Calculated properties

| compound | space group | system | functional | remark | result |
|---|---|---|---|---|---|
| Zr3CN2 | P-3m1 | (10-12) surface, ending in Zr3CN2 over Zr3CN2 | r²SCAN | - | mean of the two principal surface stresses (tension positive) 3.2 N/m |
| ZrCa2S4 | Cmmm, No. 65 | - | HSE06 | - | computed minimum direct energy gap 2.43 eV |
| TiAuS2 | R-3m, No. 166 | - | r²SCAN | metallic, and in good metals electrons carry most of the heat | Pugh ratio (K/G) 2.47; longitudinal sound velocity 4.55 km/s; shear wave velocity 2.33 km/s; vm 2.61 km/s; Debye temp. 292 K; amorphous limit of the lattice thermal conductivity 0.72 W m-1 K-1 |
| Rh3MgLa2Si4 | P-4m2, No. 115 | - | r²SCAN | - | interband ε2 at 3 eV 9.6; interband ε2 at 5 eV 7.7 |
| delafossite InCuO2 | - | - | r²SCAN | - | temperature derivative of the conduction band minimum energy at 300 K without thermal expansion -0.27 meV/K; zero-point shift ΔE_CBM excluding lattice expansion -82 meV; conduction band edge shift at 300 K (fixed lattice) -135 meV |
| Pd2AgZn | P4/mmm | - | SCAN | - | enthalpy of formation -0.4 eV atom⁻¹ |
| Pt2Rh2Mo | C2/m, No. 12 | - | r²SCAN | metallic, and in good metals electrons carry most of the heat | Pugh ratio (K/G) 2.14; longitudinal sound velocity 5.42 km/s; shear wave velocity 2.91 km/s; vm 3.25 km/s; Debye temp. 396 K; amorphous limit of the lattice thermal conductivity 1.0 W m-1 K-1 |
| Mn2ZnS4 | Fd-3m, No. 227 | - | r²SCAN | - | highest magnetic moment on any atom 3.83 μB; magnetization 0.72 T; abs(P(EF)) 100 %; energetic preference for ferromagnetism over the lowest-lying alternative ordering 7 meV per magnetic atom |